Calculated properties

[r²SCAN with HSE06 band edges] SrV2O6 in C2/m, La on Sr's site, in the growth that favours it most (remark: The perfect crystal gains by a distortion that a defect or a carrier set off in another calculation, so it is probably unstable at 0 K, and these numbers are for the undistorted form): formation energy with Fermi level at valence band top (charge +1) = -2.13 eV, formation energy with Fermi level at valence band top (charge 0) = 0.83 eV